DFT results

BiPd14Zn (P4/mmm) was studied in DFT (r2SCAN), where its ρ × λ (worst axis) equals 11.8 ×10⁻¹⁶ Ω m². Ag4MgPd3O8 (C2/m) was studied in DFT (r2SCAN), where its ρ × λ (worst axis) equals 54.6 ×10⁻¹⁶ Ω m² and its spin polarisation of the current equals -19 %. Within DFT (r2SCAN), AuPtW (P4/nmm) is found to have a ρ × λ (worst axis) of 26.1 ×10⁻¹⁶ Ω m². Au6La2Si3 (P-62m) was studied in DFT (r2SCAN), where its ρ × λ (worst axis) equals 27.4 ×10⁻¹⁶ Ω m². Within DFT (r2SCAN), SrRu2Si2 (Fddd) is found to have a ρ × λ (worst axis) of 97.1 ×10⁻¹⁶ Ω m². Within DFT (r2SCAN), InLa2Ni4Sb3 (P-4m2) is found to have a ρ × λ (worst axis) of 24.9 ×10⁻¹⁶ Ω m². Within DFT (r2SCAN), AuScZr (Cmcm) is found to have a ρ × λ (worst axis) of 26.2 ×10⁻¹⁶ Ω m². Bi3CuZr5 (P63/mcm) was studied in DFT (r2SCAN), where its ρ × λ (worst axis) equals 42.2 ×10⁻¹⁶ Ω m². Within DFT (r2SCAN), Al3Au4Zr (R-3m) is found to have a ρ × λ (worst axis) of 22.8 ×10⁻¹⁶ Ω m². Within DFT (r2SCAN), Ti6Nb2Al (C2/m) is found to have a ρ × λ (worst axis) of 22.1 ×10⁻¹⁶ Ω m². Within DFT (r2SCAN), Cu2Ga2MgSr (P-3m1) is found to have a ρ × λ (worst axis) of 83.7 ×10⁻¹⁶ Ω m². Ba4NTe2 (I4/mmm) was studied in r2SCAN+rVV10, where its ρ × λ (worst axis) equals 90.7 ×10⁻¹⁶ Ω m². Hf5Mn4In (P4/mmm) was studied in DFT (r2SCAN), where its ρ × λ (worst axis) equals 203 ×10⁻¹⁶ Ω m². Within DFT (r2SCAN), AuPd8Zn2 (C2/m) is found to have a ρ × λ (worst axis) of 15.7 ×10⁻¹⁶ Ω m². Mg9Ag11Al4 (Cmmm) was studied in DFT (r2SCAN), where its ρ × λ (worst axis) equals 20.1 ×10⁻¹⁶ Ω m². Ti4GeN2S (P-6m2) was studied in DFT (r2SCAN), where its ρ × λ (worst axis) equals 26.2 ×10⁻¹⁶ Ω m². BNiRu2Y (P4/mmm) was studied in DFT (r2SCAN), where its ρ × λ (worst axis) equals 23.5 ×10⁻¹⁶ Ω m² and its spin polarisation of the current equals -15 %. Within DFT (r2SCAN), NbScZr3 (P-1) is found to have a ρ × λ (worst axis) of 24.4 ×10⁻¹⁶ Ω m². Y3Rh9In3Si2 (P-62m) was studied in DFT (r2SCAN), where its ρ × λ (worst axis) equals 35.6 ×10⁻¹⁶ Ω m². Ca3LiO6Pt (R-3c) was studied in DFT (r2SCAN), where its ρ × λ (worst axis) equals 53.2 ×10⁻¹⁶ Ω m² and its spin polarisation of the current equals -99 %. Within DFT (r2SCAN), Ag12Ba2Sb7 (P-3) is found to have a ρ × λ (worst axis) of 37.0 ×10⁻¹⁶ Ω m². CuRuY3 (Pmmn) was studied in DFT (r2SCAN), where its ρ × λ (worst axis) equals 21.6 ×10⁻¹⁶ Ω m². Within DFT (r2SCAN), RhSrZr (P4/nmm) is found to have a ρ × λ (worst axis) of 107 ×10⁻¹⁶ Ω m². AgAu2La3 (P4/mmm) was studied in DFT (r2SCAN), where its ρ × λ (worst axis) equals 14.2 ×10⁻¹⁶ Ω m². Bi3Ca2La3 (P63/mcm) was studied in r2SCAN+rVV10, where its ρ × λ (worst axis) equals 80.4 ×10⁻¹⁶ Ω m² and its spin polarisation of the current equals 49 %. Within DFT (r2SCAN), N4Ta2Y (Cmcm) is found to have a ρ × λ (worst axis) of 97.3 ×10⁻¹⁶ Ω m². Within DFT (r2SCAN), Sc6AsS4 (Cmcm) is found to have a ρ × λ (worst axis) of 26.4 ×10⁻¹⁶ Ω m². Nb3Ge (I-4) was studied in DFT (r2SCAN), where its ρ × λ (worst axis) equals 53.7 ×10⁻¹⁶ Ω m². Within DFT (r2SCAN), BaGePd2 (Pmmn) is found to have a ρ × λ (worst axis) of 243 ×10⁻¹⁶ Ω m². Y2Ir3PtSi4 (P-4m2) was studied in DFT (r2SCAN), where its ρ × λ (worst axis) equals 49.7 ×10⁻¹⁶ Ω m². Al4AuGa3Sr2 (P-4m2) was studied in DFT (r2SCAN), where its ρ × λ (worst axis) equals 64.7 ×10⁻¹⁶ Ω m². Within DFT (r2SCAN), Ba2Pd4Sn3Sr (P-4m2) is found to have a ρ × λ (worst axis) of 52.9 ×10⁻¹⁶ Ω m².